Calculated properties

- orthorhombic CoMn (Pnma): DFT-PBEsol density of states N(E) averaged over approximately EF ± 0.2 eV 1.084 states/eV per atom, Hill-averaged shear modulus GH 177.8 GPa, Young's modulus (Voigt–Reuss–Hill average) 447.9 GPa, isotropic Poisson ratio (VRH) 0.260, longitudinal sound velocity vl (polycrystalline) 7.614 km s⁻¹, polycrystalline transverse sound velocity 4.339 km s⁻¹